Calculated properties

| Crystal | Space group | Method | Result |
|---|---|---|---|
| C<sub>10</sub>H<sub>6</sub>Cl<sub>3</sub>NO<sub>2</sub>S | P-1, #2 | r2SCAN+rVV10 | a-axis hole effective mass 3.1 m_e; hole effective mass m<sub>h</sub>* at 5° from the b* axis 24 m_e |
| LaAuOS | Cmme, #67 | WC | directionally averaged hole effective mass (harmonic mean) 0.285 m_e |